Computed values

rock-salt YS in Fm-3m; r2SCAN, for the best-conducting or the mean polarisation; lowest plasmon excitation energy (polarization-averaged or polarized along the best-conducting direction): 3.06 eV
Li2MgHf6Zr3N12 in P-3m1; r2SCAN, for the best-conducting or the mean polarisation; lowest plasmon excitation energy (polarization-averaged or polarized along the best-conducting direction): 1.99 eV
Ti2Ta3 in R-3m; r2SCAN+rVV10, for the best-conducting or the mean polarisation (remark: above a zero of ε1 at 2.18 eV that is too damped to count); lowest plasmon excitation energy (polarization-averaged or polarized along the best-conducting direction): 14.05 eV